| Crystal | Space group | Theory | Result |
|---|---|---|---|
| NiAs-type molybdenum mononitride | P63/mmc | DFT-r2SCAN | field gradient Vzz (Mo) -0.95 ×10²¹ V/m²; field gradient's asymmetry (Mo) 0.00; quadrupole coupling size (Mo) 0.505 MHz; highest NQR line (Mo) 0.152 MHz; field gradient Vzz (N) 1.21 ×10²¹ V/m²; field gradient's asymmetry (N) 0.00 |
| USn2 | Cmmm | DFT-r2SCAN | elongation of the equilibrium shape 1.08; flatness of the equilibrium shape 1.07; share of the equilibrium shape on its main form of face 39 %; mean surface energy of the equilibrium shape 0.933 J/m²; formation energy of a 5 nm particle -0.119 eV per atom; sphericity of the equilibrium shape 0.94 |